Simulation summary

Calculations on Sr2Pd4AgBi3 [P-4m2] with r2SCAN+rVV10 yield a plasma frequency of 3.99 eV, an RMS Fermi velocity of 5.72 ×10⁵ m/s, an electrical resistivity times electron MFP of 18.6 ×10⁻¹⁶ Ω m², a smallest principal plasma frequency of 2.79 eV, a ħω_p (max) of 4.47 eV and a best-axis ρλ of 15.1 ×10⁻¹⁶ Ω m². Calculations on Pt$_{12}$CuZn$_{3}$ [P4/mmm] with r2SCAN meta-GGA yield a plasma frequency of 5.43 eV, an RMS Fermi velocity of 4.45 ×10⁵ m/s, an electrical resistivity times electron MFP of 8.34 ×10⁻¹⁶ Ω m², a smallest principal plasma frequency of 5.22 eV, a ħω_p (max) of 5.53 eV and a best-axis ρλ of 7.95 ×10⁻¹⁶ Ω m². Calculations on BaGaBi$_{3}$ [Pmn2$_{1}$] with r2SCAN+rVV10 yield a plasma frequency of 3.01 eV, an RMS Fermi velocity of 4.84 ×10⁵ m/s, an electrical resistivity times electron MFP of 28.8 ×10⁻¹⁶ Ω m², a smallest principal plasma frequency of 2.70 eV, a ħω_p (max) of 3.35 eV and a best-axis ρλ of 24.4 ×10⁻¹⁶ Ω m². With r2SCAN meta-GGA, we obtain for Ni$_{2}$Pt$_{7}$ [P$\bar{3}$1m] a plasma frequency of 5.41 eV, an RMS Fermi velocity of 5.01 ×10⁵ m/s, an electrical resistivity times electron MFP of 9.36 ×10⁻¹⁶ Ω m², a smallest principal plasma frequency of 3.85 eV, a ħω_p (max) of 6.04 eV and a best-axis ρλ of 7.74 ×10⁻¹⁶ Ω m². With r2SCAN meta-GGA, we obtain for CaIn$_{2}$ [P6$_{3}$/mmc] a plasma frequency of 2.04 eV, an RMS Fermi velocity of 6.02 ×10⁵ m/s, an electrical resistivity times electron MFP of 75.4 ×10⁻¹⁶ Ω m², a smallest principal plasma frequency of 1.52 eV, a ħω_p (max) of 2.26 eV and a best-axis ρλ of 61.8 ×10⁻¹⁶ Ω m². Calculations on TaNbGaC [P6$_{3}$mc] with r2SCAN meta-GGA yield a plasma frequency of 4.71 eV, an RMS Fermi velocity of 5.54 ×10⁵ m/s, an electrical resistivity times electron MFP of 13.5 ×10⁻¹⁶ Ω m², a smallest principal plasma frequency of 2.76 eV, a ħω_p (max) of 5.43 eV and a best-axis ρλ of 10.5 ×10⁻¹⁶ Ω m². With r2SCAN meta-GGA, we obtain for Pd$_{5}$In$_{2}$Bi [I4/mmm] a plasma frequency of 5.38 eV, an RMS Fermi velocity of 7.20 ×10⁵ m/s, an electrical resistivity times electron MFP of 12.7 ×10⁻¹⁶ Ω m², a smallest principal plasma frequency of 4.30 eV, a ħω_p (max) of 5.84 eV and a best-axis ρλ of 11.1 ×10⁻¹⁶ Ω m². Calculations on HfTa$_{3}$N$_{6}$ [P2$_{1}$/m] with r2SCAN meta-GGA yield a plasma frequency of 1.90 eV, an RMS Fermi velocity of 2.70 ×10⁵ m/s, an electrical resistivity times electron MFP of 43.8 ×10⁻¹⁶ Ω m², a smallest principal plasma frequency of 1.29 eV, a ħω_p (max) of 2.56 eV and a best-axis ρλ of 24.4 ×10⁻¹⁶ Ω m².